- BaAuO2 (C2/m): r2SCAN bulk elastic modulus 82 GPa
- CsRbHgTe (F-43m), As substituting for Te, 1 in 8: r2SCAN (remark: doubtful: differences from other cells or methods may come from unequal k-meshes, smearings or other settings) largest on-site spin moment 0.801 μB
- VFeRhIr (I-4m2): r2SCAN shear modulus G 123 GPa, elastic modulus 315 GPa, Poisson's ratio 0.28, density 12.5 g/cm3, B 241 GPa, universal anisotropy factor AU 0.80
- Sb2AsS4Cl (C2/m): r²SCAN+rVV10 average volume of antimony atoms by Bader partitioning 22.2 Å3, average volume of arsenic atoms by Bader partitioning 15.8 Å3, average volume of sulfur atoms by Bader partitioning 24.9 Å3, average volume of chlorine atoms by Bader partitioning 30.5 Å3
- YAuAl3 (I4mm): r2SCAN Eliashberg coupling constant λ 0.27, Σλ_ν/λ for the three lowest phonon branches (ν = 1–3) 40 %, superconducting transition temperature 0.00 K, Tc^aniso 0.00 K, electronic heat capacity coefficient renormalised by electron-phonon coupling 3.6 mJ/(K² mol of formula units), spin-summed density of states at the Fermi energy 0.24 per eV per atom
- CdAlSbTe (R3m), Cd vacancy: HSE06 (remark: further charges may be stable) ε(−1/−2) − Ev 0.74 eV, Ec − ε(−1/−2) 1.04 eV
- TlNi2Te2 (I4/mmm): r2SCAN bulk elastic modulus 40 GPa
- InCrAsO6 (P42nm): HSE06 size of the largest magnetic moment inside any chromium atomic sphere 1.76 μB
- SnSi3Ge6 (Cm): HSE06 lowest Γ-point phonon frequency excluding acoustic modes (imaginary reported as negative) 71.66 cm^-1
- Sr3SnOS4 (Pnma): r2SCAN V/N 26.9 A^3/atom
- Li2AgAuS2 (C2/m): r²SCANh V/N 19.5 A^3/atom
- Sn3TeSe8 (R-3m), Se_Sn, under the most favorable growth conditions for the defect: r²SCAN+rVV10 with HSE06 band edges (remark: further charges may be stable) formation energy at the VBM for charge state 0 0.53 eV
- Ti0.875Ir0.125O2 (Pbca), random solid solution: HSE06 theoretical bandgap 1.44 eV
- 3R-WSe2: r²SCAN+rVV10 and r²SCAN Frohlich constant for electrons 0.013, electron polaron binding energy Ep 0.42 meV, polaronic electron mass 0.53 m0, αh 0.017, polaronic binding energy of a hole 0.53 meV, m* (hole polaron) 0.84 m0
- BaSrCa2 (F-43m): r2SCAN average volume of barium atoms by Bader partitioning 45.6 Å3, average volume of strontium atoms by Bader partitioning 39.0 Å3, average volume of calcium atoms by Bader partitioning 58.4 Å3
- SrGeV2O8 (C2/m): r2SCAN electron effective mass along b 1.5 m0, electron effective mass me* at 3° from a 5.1 m0, electron effective mass at 3° from c* 21 m0
- InGaZnO4 (P2/m), W_In–N_O pair, ordered alloy phase: HSE06 spin magnetic moment in the +2 charge state 0 μB, spin magnetic moment in the +1 charge state 1 μB
- TiVMoMn (P4mm): r2SCAN average spin moment ms per V site including the moments it induces 0.99 μB, average spin moment ms per Mn site including the moments it induces 2.47 μB
- A-site ordered spinel LiGaCr4O8: r²SCAN+U NN Ga–O separation 1.87 Å, NN Cr–O separation 1.95 Å, NN Li–O separation 1.95 Å
- R-3m ScAlCO(01-12) on R-3 TiNb3O6(11-20): r²SCAN+rVV10 with HSE06 band edges valence band offset ΔEv (positive if lower in TiNb3O6) 0.94 eV, conduction band offset ΔEc (positive if lower in TiNb3O6) 0.76 eV
- brownmillerite-type Ca2Al2O5, V_Ca[0], μ_Ca at the Ca-rich limit: r2SCAN E_f 8.65 eV
- BaGa2UI8 (P2/m): r²SCAN+U magnetic moment per atom 0.00 Bohr magnetons per atom
- HfTi2PdNi3P4 (Pm), pressure: 6 GPa: optB88-vdW theoretical bandgap 0.00 eV
- CdSbAsO6 (P-31c): r2SCAN principal component of the electric field gradient at the cadmium site -2.36 ×10²¹ V/m², Cd-site field-gradient asymmetry parameter 0.00, principal component of the electric field gradient at the antimony site 6.52 ×10²¹ V/m², Sb-site field-gradient asymmetry parameter 0.00, size of the Sb NMR quadrupolar coupling CQ 85.6 MHz, highest-frequency Sb NQR line 25.7 MHz
- La3TaO7 (Cmmm), holes: HSE06 + spin-orbit coupling peak thermoelectric power factor per relaxation time at 300 K 24 ×10¹⁰ W/(m K² s), peak thermoelectric power factor per relaxation time at 600 K 40 ×10¹⁰ W/(m K² s), peak thermoelectric power factor per relaxation time at 900 K 44 ×10¹⁰ W/(m K² s)
- AuSnSe2 (R-3m): r²SCAN+rVV10 CIELAB lightness L* 60, redness (a*) 2, b* value 0.00, chroma in the CIE L*a*b* colour space 2
- K4SrU3O12 (Im-3m): r²SCAN shifted to the HSE06 gap + spin-orbit coupling optical absorption edge at 10 μm⁻¹ (direct transitions only) 4.29 eV, direct contribution to the absorption coefficient at 589 nm 0.00 per μm, theoretical maximum power conversion efficiency of a 0.5 μm thick solar cell from direct absorption 0.9 %
- WTe2 (P-6m2): HSEsol theoretical lowest direct band-gap energy E_dir 1.431 eV
- ScInN2 (Pna21): the RPA on formation and cohesion (on r²SCAN's orbitals) cohesive energy in the random-phase approximation 4.87 eV per atom
- Tl3Ge2Br2Cl5 (I4/mmm): HSE06 theoretical bandgap 1.72 eV
- WRh5 (Cmmm): r2SCAN W 5d contribution to N(EF) in states per eV per W atom 0.35, Rh 4d contribution to N(EF) in states per eV per Rh atom 0.71
- AlB2-type MgB2 (P6/mmm): HSE06 + spin-orbit coupling undoped Seebeck coefficient at 300 K in the density-of-states scattering model 1 uV/K, undoped Seebeck coefficient at 600 K in the density-of-states scattering model 3 uV/K, undoped Seebeck coefficient at 900 K in the density-of-states scattering model 2 uV/K